Computed values

compound  symmetry  functional  remark  result
thulium nickel borocarbide (TmNi2B2C)  I4/mmm  DFT (LDA)  4f moments left out  magnetic moment 0.00 μB/formula unit
potassium tetrafluorocuprate(II) (K2CuF4)  Cmce  r2SCAN+rVV10  the magnetic order is undecided  total spin moment per formula unit 1.00 μB
Pb2ZnF6 (lead zinc fluoride)  I4/mmm  DFT (r2SCAN)  -  net magnetic moment 0.00 μB/formula unit
C7H5N3S2  P1  DFT (r2SCAN)  -  net moment per formula unit 0.00 μB
Ca-Ni-Zn compound CaNi3Zn2  Cmmm  DFT (r2SCAN)  -  net moment 0.00 μB/formula unit
NaSbBr2F2  C2/c  DFT (r2SCAN)  -  total magnetic moment 0.00 μB per formula unit
Co4Si (cobalt silicide)  I4/m  DFT-PBEsol  -  total spin moment per formula unit 4.23 μB
Mn3Te4 (manganese telluride)  R-3m  hybrid DFT (HSE06)  another spin order may be lower  magnetic moment per formula unit 13.00 μB
YTi2Zn9  R-3m  DFT (r2SCAN)  -  total spin moment per formula unit 2.95 μB
Mn4Fe2PtNi3  P4mm  DFT (r2SCAN)  doubtful: it relaxed to a cell whose proportions differ from the given one's by over 8%; another spin order may be lower  magnetic moment 23.35 μB per formula unit
Heusler MgPd2In  -  DFT (r2SCAN)  -  magnetic moment 0.00 μB/formula unit
Sr2CaWO6  Fm-3m  r2SCANh  -  magnetic moment 0.00 μB per formula unit
LiSr2CuSb2 (lithium strontium copper antimonide)  P-6m2  r2SCAN+rVV10  -  magnetic moment 0.00 μB/formula unit
AuNiO2 (gold nickel oxide)  C2/c  MS-PBEl  another spin order may be lower  magnetic moment 1.33 μB/formula unit
Ba2IBrF2  P4/nmm  DFT (r2SCAN)  -  net moment 0.00 μB/formula unit
Cr-Ni-Au-Pd compound Cr2Ni3AuPd2  Fmmm  DFT (r2SCAN)  another spin order may be lower  magnetic moment 5.56 μB/formula unit